Computed values

1. Hf₄N₈Sc₃Zr in R-3m: r²SCAN interband ε2 (3 eV) 1.1, interband ε2 (5 eV) 4.3
2. Pd₆ScTa in P4/mmm: r²SCAN interband ε2 (0.5 eV) 13, interband ε2 (0.75 eV) 18, interband ε2 (1 eV) 15, interband ε2 (1.25 eV) 19, interband ε2 (1.5 eV) 29, interband ε2 (2 eV) 40
3. AuTa₂Ti in P4mm: r²SCAN interband ε2 (0.5 eV) 93, interband ε2 (0.75 eV) 61, interband ε2 (1 eV) 35, interband ε2 (1.25 eV) 31, interband ε2 (1.5 eV) 28, interband ε2 (2 eV) 19
4. BaPdZn in P6₃/mmc: r²SCAN interband ε2 (3 eV) 8.1, interband ε2 (5 eV) 2.2
5. orthorhombic MoTe₂: r²SCAN+rVV10 interband ε2 (0.5 eV) 14, interband ε2 (0.75 eV) 11, interband ε2 (1 eV) 11, interband ε2 (1.25 eV) 10, interband ε2 (1.5 eV) 9.2, interband ε2 (2 eV) 10
6. TaZnAl in Amm2: r²SCAN interband ε2 (3 eV) 16, interband ε2 (5 eV) 11
7. Ga₂IrY₂ in C2/m: r²SCAN interband ε2 (3 eV) 12, interband ε2 (5 eV) 7.9
8. Rh₂Cm₂O₇ in Fd-3m: r²SCAN interband ε2 (3 eV) 7.7, interband ε2 (5 eV) 5.3
9. TlSe-type In₀.₅Ga₀.₅Te in I4/mcm: r²SCAN+rVV10 interband ε2 (3 eV) 24, interband ε2 (5 eV) 8.4
10. PdZr₅ in Cmmm: r²SCAN interband ε2 (3 eV) 14, interband ε2 (5 eV) 10
11. NbVAl2 in I4/mmm: r²SCAN interband ε2 (0.5 eV) 79, interband ε2 (0.75 eV) 61, interband ε2 (1 eV) 46, interband ε2 (1.25 eV) 36, interband ε2 (1.5 eV) 29, interband ε2 (2 eV) 16
12. Ca₃GaZn₈ in R3m: r²SCAN interband ε2 (0.5 eV) 151, interband ε2 (0.75 eV) 89, interband ε2 (1 eV) 58, interband ε2 (1.25 eV) 44, interband ε2 (1.5 eV) 40, interband ε2 (2 eV) 20
13. BiHf₂ in C2/m: r²SCAN interband ε2 (3 eV) 20, interband ε2 (5 eV) 11
14. BNi₄P in C2/c: r²SCAN interband ε2 (3 eV) 12, interband ε2 (5 eV) 8.0
15. HfPV in Pnma: r²SCAN interband ε2 (0.5 eV) 72, interband ε2 (0.75 eV) 48, interband ε2 (1 eV) 37, interband ε2 (1.25 eV) 31, interband ε2 (1.5 eV) 25, interband ε2 (2 eV) 20
16. Ca2Sn3 in P4/mbm: r²SCAN interband ε2 (3 eV) 14, interband ε2 (5 eV) 5.6